kravtsovite (Ag2PdS) by DFT (r2SCAN) → average volume per atom 17.4 Å³ per atom